First-principles data

formula & symmetry & case & functional & remark & result \\
\hline
Sr$_{2}$YAg$_{5}$S$_{6}$ & C2/m & F$_{\mathrm{S}}$ defect, atomic position 4i: 0.4, 0, 0.27 & HSE06 & - & E(+/-) - E$_{VBM}$ 1.48 eV; E$_{CBM}$ - E(+/-) 0.81 eV \\
La$_{4}$Ir & I4$_{1}$/amd & - & r²SCAN & - & K$_{0}$ 36 GPa \\
Sr$_{2}$Rh$_{2}$CuGe$_{3}$ & Amm2 & - & r²SCAN & - & avg. Bader charge (Sr) 1.38 e; avg. Bader charge (Rh) -0.61 e; avg. Bader charge (Cu) -0.42 e; avg. Bader charge (Ge) -0.38 e \\
Mg3Cu2Ga & Fd-3m & - & r²SCAN & - & avg. Bader charge (Mg) 1.41 e; avg. Bader charge (Cu) -1.79 e; avg. Bader charge (Ga) -0.64 e \\
MgMnS$_{2}$ & R3m & - & r²SCAN & - & rigidity modulus 19.6 GPa; Young's modulus E 53.1 GPa; Poisson's coefficient ν 0.35; D$_{calc}$ 2.69 g/cm³; modulus of hydrostatic compression 60.5 GPa; universal elastic anisotropy index 1.2 \\
WTe$_{3}$O$_{12}$ & P2 & - & r²SCAN & signs depend on the cell's orientation & piezoelectric constant d34 -1.7 pC/N; piezoelectric constant d36 1.4 pC/N \\
HfFeZn$_{2}$ & Cmcm & - & r²SCAN + spin-orbit coupling & - & magnetic anisotropy constant K 2.10 MJ/m³; magnetic anisotropy energy (MAE) 0.81 meV per magnetic atom; anisotropy field B$_{a}$ 14 T; magnetic hardness parameter 4.38; theoretical maximum energy product 27 kJ/m³; spin part of the magnetisation 0.37 T \\
Cu$_{2}$MoO$_{4}$ & Fddd & - & r²SCAN+DMFT at 600 K & - & magnetic-ion contribution to the states at the poorer edge of the DMFT gap (0 if there is no gap or a wide band sets it) 0.00 % \\
Ca$_{2}$Pd$_{6}$SiB & R$\bar{3}$m & - & r²SCAN & - & bare plasma frequency ω$_{pl}$ 3.76 eV; RMS Fermi velocity 5.16 ×10⁵ m/s; λ × ρ$_{0}$ 19.6 ×10⁻¹⁶ Ω m²; minimum unscreened plasma frequency 3.17 eV; Drude plasma energy (maximum over directions) 4.74 eV; resistivity scaling figure of merit ρλ for the best axis 13.0 ×10⁻¹⁶ Ω m² \\
TbScO$_{3}$ & Pnma & - & r²SCAN & - & Fröhlich coupling constant α for electrons 4.55; binding energy of the electron polaron 343 meV; hole Fröhlich coupling constant 3.34; hole polaron stabilization energy 248 meV; mean polar LO phonon energy 70 meV \\
LaWO4 & Cmmm & - & PBEsol & - & average volume per atom 14.2 Å³/atom \\
Ru$_{2}$PtIn & I4/mmm & - & PET-MAD-S 1.6 (machine-learned potential) & - & lowest optical phonon frequency at Γ (imaginary shown as negative) 66.01 cm⁻¹ \\
β-Ag$_{2}$MoO$_{4}$ (110) grown on cubic RbCl (110) & - & - & r²SCAN+rVV10 & - & work of separation per unit area 0.72 J/m2; shortest film–substrate distance 2.43 angstrom; interface dipole Δ 1.06 eV \\
MnGaAl (100) & P4$_{2}$/mmc & top layer a half layer of GaAl, then Mn$_{2}$GaAl & r²SCAN & - & azimuthally averaged tensile surface stress -0.5 N/m \\
EuTiF6 & Fm-3m & - & r²SCAN & - & E_above_hull 6 meV/atom; cohesive energy per atom 5.41 eV atom⁻¹; D$_{calc}$ 3.39 g/cm³ \\
YHf4Rh5 & P4/mmm & - & r²SCAN & metallic, and in good metals electrons carry most of the heat & K/μ 4.41; v$_{l}$ 4.11 km/s; transverse acoustic velocity 1.72 km/s; Debye-averaged speed of sound 1.94 km/s; Debye temperature 221 K; minimum lattice thermal conductivity 0.61 W/m-K \\
Fe$_{7}$Ni$_{5}$ & C2/m & double counting: fixed, bands: r2scan, kelvin: 300 & r²SCAN+DMFT at 300 K with a fixed double counting & - & magnetic-ion contribution to the states at the poorer edge of the DMFT gap (0 if there is no gap or a wide band sets it) 0.00 % \\
Sc$_{2}$IrGe$_{2}$ & C2/m & Mössbauer hyperfine parameters of 193Ir & r²SCAN & - & Ir isomer shift relative to Ir metal 0.68 mm/s \\
gamma-MoC & P-6m2 & - & r²SCAN & - & root-mean-square displacement of Mo along one axis at 298 K 0.038 angstrom; root-mean-square displacement of C along one axis at 298 K 0.056 angstrom \\
MnSnVO$_{6}$ & Pbcn & - & r²SCAN+U+rVV10 & - & computed electronic band gap 0.00 eV \\
Bi$_{6}$O$_{8}$S & R$\bar{3}$ & p-type transport & r²SCAN + spin-orbit coupling & - & peak relaxation-time-normalized power factor at room temperature 19 ×10¹⁰ W/(m K² s); peak relaxation-time-normalized power factor at 600 K 28 ×10¹⁰ W/(m K² s); peak relaxation-time-normalized power factor at 900 K 29 ×10¹⁰ W/(m K² s) \\
RaPbI$_{4}$ & C2/m & - & r²SCAN+rVV10 & - & CB effective mass m$_{n}$* within the layers 0.40 m₀; m$_{e}$* (DOS) 0.75 m₀; effective density of states in the conduction band at room temperature 1.6e+19 per cm³; E$_{CB2}$ − E$_{CB1}$ 0.90 eV; hole mass 1.6 m₀; effective hole mass in the layer plane 1.5 m₀ \\
LaIrGe$_{2}$ & Immm & - & r²SCAN & - & CIELAB lightness L* 71; CIELAB a* -1; colour coordinate b* -2; chroma C* 2 \\
orthorhombic BaTiO$_{3}$ (010)/cubic CdTe (110) stack & - & - & r²SCAN+rVV10 with HSE06 band edges & - & valence-band offset (BaTiO$_{3}$ minus CdTe) -2.09 eV; conduction-band offset (BaTiO$_{3}$ minus CdTe) 0.129 eV \\
HfZrTiS6 & Cm & - & rVV10 & - & formation energy from the elements -1.60 eV atom⁻¹ \\
AuAgCu & Imm2 & - & HSE06 & without LO-TO splitting & ω$_{max}$(Γ) 159 cm⁻¹ \\
C$_{12}$H$_{8}$CdN$_{2}$O$_{4}$S & P$\bar{4}$2$_{1}$m & - & r²SCAN+rVV10 shifted to the HSE06 gap & - & refractive index at 589 nm (E ⊥ c) 1.63; index of refraction along c at a wavelength of 589 nm 2.12 \\
Y$_{6}$Sb$_{3}$TeSe$_{2}$ & C2/m & - & r²SCAN+rVV10 & - & density of states at the Fermi level with spin-orbit coupling 0.36 per eV per atom \\
inverse trirutile Cr2WO6 & P42/mnm & - & r²SCAN+U & - & mean vibrational wavenumber of the Cr sublattice 314 cm⁻¹; mean vibrational wavenumber of the W sublattice 187 cm⁻¹; mean vibrational wavenumber of the O sublattice 488 cm⁻¹ \\
monoclinic Pb$_{2}$O$_{3}$ (10$\bar{1}$) grown on tetragonal Pb$_{2}$ZrTiO$_{6}$ (100) [perovskite (110)] & - & - & r²SCAN+rVV10 & - & shortest film–substrate distance 2.14 angstrom \\
La2Cu2Ga3 & C2/m & - & r²SCAN & - & average volume per atom 20.3 Å³/atom \\
LiRh (0001) & P$\bar{6}$m2 & top layer a half layer of Li, then Rh & r²SCAN & - & change in distance of the outermost Li atoms from the slab midplane on relaxation -0.27 angstrom \\